Calculated properties

Iron substituting for aluminum in YAM (yttrium aluminum monoclinic) was studied in the study of a defect (r2SCAN, along one configuration coordinate), where its full width at half height of the defect luminescence band at 300 K equals 0.71 eV and its defect Huang-Rhys factor S equals 19.3.
Within the study of a defect (r2SCAN, along one configuration coordinate), germanium substituting for phosphorus in AlInP2 (P-4m2) is found to have a full width at half height of the defect luminescence band at 300 K of 0.28 eV and a defect Huang-Rhys factor S of 8.5.
Within the study of a defect (r2SCAN, along one configuration coordinate), silver substituting for mercury in As4HgMgSi2 (I-4) is found to have a full width at half height of the defect luminescence band at 300 K of 0.18 eV.